formula & symmetry & method & result \\
\hline
Al$_{2}$GaPdIr$_{2}$Ti$_{3}$ & Amm2, orthorhombic & r²SCAN & C$_{44}$ 82.0 GPa; C$_{55}$ 99.4 GPa; C$_{66}$ 97.3 GPa \\
Y3Pd7Ge4 & C2/m & r²SCAN & C$_{44}$ 62.6 GPa; C$_{55}$ 41.4 GPa; C$_{66}$ 58.1 GPa; C$_{15}$ -12.4 GPa; C$_{25}$ -2.1 GPa; C$_{35}$ 8.1 GPa \\
FePd12Cu3 & P4/mmm & r²SCAN & C$_{11}$ 221 GPa; C$_{12}$ 156 GPa; C$_{13}$ 160 GPa; C$_{33}$ 220 GPa; C$_{44}$ 82.8 GPa; C$_{66}$ 79.8 GPa \\
Nb$_{3}$SiB & Cmcm, orthorhombic & r²SCAN & C$_{11}$ 338 GPa; C$_{12}$ 174 GPa; C$_{13}$ 110 GPa; C$_{22}$ 271 GPa; C$_{23}$ 146 GPa; C$_{33}$ 410 GPa \\